DFT results

Crystal	Symmetry	Case	Method	Remark	Result	measured
RbLiCd<sub>3</sub>O<sub>4</sub> (rubidium lithium cadmium oxide)	Cm	-	r2SCAN	-	valence-band hole effective mass at an angle of 2° to the reciprocal axis a* 2.9 m₀; b-axis hole effective mass 3.2 m₀; hole effective mass at 2 degrees from the crystallographic c direction 4.1 m₀	-
amorphous AlN	-	-	r2SCAN+rVV10	a learned potential made the glass	ρ 3.09 g/cm3	-
alpha-Si3N4	P31c	Ca on Si's site, site 6c at 0.08 0.51 0	DD-RSH-CAM	further charges may be stable	emission linewidth at 300 K for electron capture by the -1 charge state 0.74 eV	-
DyAsTe	Pnma	-	r2SCAN	4f levels left out	ΔE<sub>hull</sub> 0.0 meV/atom; mass density 8.01 g/cm3; formation energy with SOC -1.357 eV per atom	-
CoNi2Ga6	P-3m1	(10-10) surface, 13.8 Å film	GAM	-	density of states within about 0.2 eV of the Fermi energy 0.549 states/eV per atom	-
amorphous Al<sub>0.61</sub>Mg<sub>0.17</sub>B<sub>0.14</sub>Si<sub>0.08</sub>O<sub>1.455</sub>	-	-	r2SCAN+rVV10	a learned potential made the glass; this method failed its lab check; its conductivities tend to be low	Allen–Feldman thermal conductivity κ<sub>AF</sub> at T = 600 K 1.49 W/(m·K)	-
Ti<sub>3</sub>HfSi<sub>2</sub>C<sub>6</sub>	P3m1	+1.6% uniaxial strain along [11-20]	r2SCAN	doubtful	m<sub>e</sub>* 0.79 m₀	-
InCdPS	R3m	no spin	HSE06	-	calculated direct gap E<sub>g</sub>^dir 1.32 eV; mass density 4.70 g/cm3	-
Sr<sub>2</sub>Nb<sub>5</sub>O<sub>9</sub>(001) contact to MgF<sub>2</sub>(100)	-	-	r2SCAN+rVV10 with HSE06 band edges	this method failed a lab check: a barrier's change between two metals on one substrate	Φ<sub>Bn</sub> 0.77 eV; Φ<sub>Bp</sub> 8.86 eV	-
BaZn<sub>3</sub>V<sub>2</sub>O<sub>10</sub>H<sub>2</sub>	R-3m	-	r2SCAN	-	bulk modulus B<sub>0</sub> 101 GPa	-
Ra<sub>2</sub>SrBr<sub>6</sub> (radium strontium bromide)	P-62m	on the lattice of Ba2SrBr6	HSE06	-	calculated bandgap energy 4.81 eV	-
BaPd<sub>2</sub>Bi<sub>2</sub> intermetallic	P2<sub>1</sub>/m	(010) surface, top layer BaPd<sub>2</sub>Bi<sub>2</sub>, then BaPd<sub>2</sub>Bi<sub>2</sub>	r2SCAN+rVV10	-	E<sub>surf</sub> 0.83 J/m²	-
AcTeF	P6<sub>3</sub>/mmc	-	r2SCAN+rVV10	-	electron effective mass for density of states calculations 0.32 m₀; conduction-band effective DOS at 300 K 4.5e+18 per cm³; energy of the next conduction band above the lowest one 1.79 eV; effective mass of a hole (m*<sub>h</sub>) 1.1 m₀; valence band DOS mass 1.7 m₀; effective density of states at the valence band edge at 300 K 5.4e+19 per cm³	-
Y<sub>3</sub>Au<sub>2</sub>Cd<sub>3</sub> intermetallic	P-62m	-	r2SCAN	-	bandwidth of hyperbolic dispersion 0.00 eV; average interband ε₂ between 800 and 2500 nm 31	-
Sc<sub>2</sub>TeO<sub>6</sub>	P4<sub>2</sub>/mnm	O<sub>i</sub> center	r2SCAN with HSE06 band edges	further charges may be stable	E(0/2−) - E<sub>VBM</sub> 2.48 eV; E<sub>CBM</sub> - E(0/2−) 1.86 eV	-
CoSi<sub>2</sub> (cobalt silicide)	P4/mmm	-	PET-OMat-S (machine-learned potential)	-	E<sub>form</sub> -0.34 eV per atom	CoSi2 (Fm-3m): formation enthalpy -102.93 kJ/mol
W4Ir5Zn	P4/mmm	(110) surface, 7.8 Å film	r2SCAN+SOC	-	density of states within about 0.2 eV of the Fermi energy 0.792 states/eV per atom	-
CaTiCl6	P321	-	r2SCAN+U+rVV10	-	mass density 2.46 g/cm3; decomposition energy (negative if stable) 33 meV/atom	-
Sr<sub>3</sub>Bi<sub>2</sub>O (strontium bismuth oxide)	Pbam	-	r2SCAN	-	modulus of rigidity (G) 21 GPa; E 52 GPa	-
Cu<sub>2</sub>H<sub>3</sub>F<sub>6</sub>	C2/c	-	r2SCAN+U	-	V<sub>zz</sub>(Cu) -9.96 ×10²¹ V/m²; electric field gradient asymmetry η at the copper nucleus 0.31; magnitude of the Cu quadrupole coupling constant 53.0 MHz; highest NQR transition frequency for Cu 26.9 MHz	-
Mn<sub>2</sub>K<sub>3</sub>Br<sub>3</sub>Cl<sub>4</sub>	Immm	-	r2SCAN+U+rVV10	-	average volume of potassium atoms by Bader partitioning 22.9 Å3; average volume of manganese atoms by Bader partitioning 11.3 Å3; average volume of bromine atoms by Bader partitioning 35.7 Å3; average volume of chlorine atoms by Bader partitioning 34.5 Å3	-
PtSeTe/PtTe<sub>2</sub> bilayer	-	-	r2SCAN+rVV10 with HSE06 band edges	this method failed a lab check: barrier for holes	VBO (PtTe<sub>2</sub> relative to PtSeTe) 0.291 eV	-
amorphous Ag<sub>0.25</sub>Ge<sub>0.09</sub>Te<sub>0.66</sub>	-	-	r2SCAN+rVV10	a learned potential made the glass	harmonic lattice specific heat C<sub>V</sub> at 500 K 0.210 J/(g K); harmonic lattice specific heat C<sub>V</sub> at 600 K 0.211 J/(g K)	-
InGaNAs	Cm	(010) surface, 9.2 Å film	HSE06	doubtful: it includes the strain energy of another functional's geometry	E<sub>surf</sub> 0.18 J/m²	-